Simulation summary

formula	symmetry	theory	result
hexagonal chromium monosulfide (CrS)	P63/mmc, no. 194	r2SCAN meta-GGA	conventional cell volume 128.2 Å³; number of formula units Z 4
Ag3Pt5	Amm2	AM05	conventional cell volume (16 atoms) 247.4 Å³
MoRe4B3	Cmcm	r2SCAN meta-GGA	conventional cell volume 361.0 Å³; number of formula units Z 4
Ag2Ga2SSe3	C2	HSE06 hybrid DFT	conventional cell volume (16 atoms) 387.7 Å³